Formula  Symmetry  Theory  Remark  Energy of mixing from ZrO2 and SnO2 in the P42/nmc structure [meV/atom]
Zr3SnO8  I-42m  LDA  doubtful: it includes the strain energy of another functional's geometry  -8.204